Calculations on CaSnF6 (P312) with PBEsol+D3(BJ) yield a unit cell volume (8 atoms) of 118.4 Å³.
Calculations on LaPdGa6 (P4/mmm) with GGA-PBEsol yield a unit cell volume of 148.7 Å³ and a number of formula units Z of 1.